Simulation summary

Compound & Symmetry & Functional & Result \\
\hline
MnSn & P213 & DFT (r2SCAN) & volume of the conventional unit cell (8 atoms) 155.8 Å³ \\
Zr$_{4}$ZnC$_{2}$Sb & P$\bar{6}$m2, No. 187 & MACE-MPA-0 (machine-learned potential) & volume of the conventional unit cell 140.1 Å³; number of formula units Z 1; volume per atom 17.51 Å³ \\
Al$_{2}$InGa$_{2}$As$_{5}$ & Cm, No. 8 & PET-OMAD-S+D3(BJ) (machine-learned potential) & conventional cell volume 461.7 Å³; number of formula units Z 2 \\
AgFeCl6 & P-1 & r²SCAN+rVV10 & unit cell volume 376.5 Å³; number of atoms in the cell 16 \\